Computed values

Ni3TeO6 (R-3) / r2SCAN+U / 3d orbital population per Ni atom (occupied states) 8.2 / occupied Ni 3d band center relative to the valence band maximum -2.55 eV / 5s orbital population per Te atom (occupied states) 0.7 / occupied Te 5s band center relative to the valence band maximum -9.80 eV / 5p orbital population per Te atom (occupied states) 1.2 / occupied Te 5p band center relative to the valence band maximum -5.81 eV
HfSiTe (P4/nmm) / HSE06 + SOC / thermopower of the undoped material at 300 K assuming DOS-proportional scattering 3 μV/K / thermopower of the undoped material at 900 K assuming DOS-proportional scattering 9 μV/K
AuSbS3 (P21/c) / r2SCAN+rVV10 / occupied S 3p band center relative to the valence band maximum -2.63 eV
Rb6Zn4Sn5S17 (I-4m2), 119Sn Mössbauer spectroscopy / r2SCAN+rVV10 / average isomer shift relative to CaSnO3 or SnO2 1.30 mm/s
NbMn2 (P63/mmc) / r2SCAN+rVV10 / bulk modulus B0 116 GPa
CoO2 (C2/m) / r2SCAN+U+rVV10 / ΔEf -0.81 eV per atom
CdMn3Br8 (R-3m) / r2SCAN+U+rVV10 / magnetization M 0.00 μB/atom
TlAcI (P-3m1) / r2SCAN+rVV10 shifted to the HSE06 gap / long-wavelength limit of the optical refractive index n∞ 3.51 / optical dielectric constant 12.3 / n at 589 nm 3.23 / long-wavelength Δn 0.491 / birefringence (λ = 589 nm) 0.606 / direct optical absorption onset E_onset at 1 μm⁻¹ 1.15 eV
ScTi3Fe8 (R3m) / DFT (r2SCAN) / principal EFG component Vzz at the Sc site 0.11 ×10²¹ V/m² / Sc quadrupolar asymmetry parameter ηQ 0.00 / unsigned quadrupole coupling constant (QCC) of Sc 0.571 MHz / highest nuclear quadrupole resonance frequency of scandium 0.122 MHz
ordered Mg0.5Cd0.5S (P4/mmm), pressure: 3 GPa / PET-OMat-S (machine-learned potential) / volume per atom 18.8 Å³/atom
MnSn4 (I4/mmm) / DFT (r2SCAN) / dNN(Mn–Sn) 2.82 Å
In4GaScN6 (P3) / DFT (r2SCAN) / calculated minimum vertical band gap 1.206 eV
Cd4BeTe5 (I-4), (132) face, top layer Te, then Cd4BeTe3, from the bulk band edges / hybrid DFT (HSE06) / surface ionization energy 5.74 eV
ordered PtSe0.5S0.5 (P-4m2) / r2SCAN + SOC / energy separation of the spin-split valence bands 0.00 meV / conduction band spin-splitting energy 0.00 meV / conduction-band spin-splitting constant α 0.08 eV Å
RbCuF6 (R-3), same cell size and shape as CsCuF6 / DFT-LDA / calculated minimum vertical band gap 0.629 eV
Li2PtH6 (Fm-3m), Ca on Li's site, in equilibrium with the phases into which the crystal would decompose / r2SCAN with HSE06 band edges / E_f(q = +1, EF = E_VBM) -3.00 eV / E_f(q = 0, EF = E_VBM) 0.87 eV
MoCrC2 (P-6m2), (11-20) surface, no spin / DFT (r2SCAN) / surface energy σ 3.43 J/m^2
ordered W0.5Mo0.5Si (P4mm), Hf_Mo center, 1 out of 8 / DFT (PBEsol) / substitution energy 0.59 eV
GeSb4S7 (P21/m) / r2SCAN+rVV10 and r2SCAN / conduction-band Fröhlich electron–phonon coupling constant 1.11 / e⁻ polaron binding energy 28 meV / electron-polaron mass m_pol 0.47 m0 / Fröhlich polaron coupling constant for holes 1.88 / polaron binding energy Ep (holes) 47 meV / hole effective mass including the polaron correction 1.8 m0
RbPdH3 (P63/mmc) / DFT-LDA / wavenumber of the lowest-lying optical phonon at the Brillouin zone centre (negative if imaginary) 47.83 cm⁻¹
monoclinic NiP2 / rVV10 / ΔEf -0.34 eV per atom [observed: formation enthalpy = -129.3 kJ/mol (298 K, relative to white phosphorus)]
P21/c HfO2(10-1) on Fm-3m Rb2PtCl6(110) / r2SCAN+rVV10 / ideal work of separation 0.537 J/m^2 / shortest nearest-neighbor distance across the interface 2.68 Å / potential step due to the interface dipole 0.746 eV
IrAgZn4 (C2/m) / DFT (r2SCAN) / 5d orbital population per Ir atom (occupied states) 8.6 / iridium 5d band centre (filled states only, Fermi level at zero) -2.58 eV / 4d orbital population per Ag atom (occupied states) 9.9 / silver 4d band centre (filled states only, Fermi level at zero) -5.56 eV / 3d orbital population per Zn atom (occupied states) 10 / zinc 3d band centre (filled states only, Fermi level at zero) -7.69 eV
amorphous Si0.4286N0.5714, Be_Si center / hybrid DFT (HSE06) (remark: this method failed its lab check in oxides; a learned potential made the glass) / CTL standard deviation across sites, (0/-1), relative to E_VBM 0.89 eV / CTL standard deviation across sites, (-1/-2), relative to E_VBM 0.36 eV / CTL standard deviation across sites, (0/-2), relative to E_VBM 0.60 eV